Heusler Ru<sub>2</sub>FeSn, H<sub>i</sub> by r2SCAN -> binding energy of a single interstitial H atom -0.45 eV, V(host + one H atom) − V(host) 3.3 Å3, Δμ<sub>tot</sub> of the cell upon incorporation of a single H atom 0.11 μ_B, loss of net moment upon insertion of a single hydrogen atom -0.11 μ_B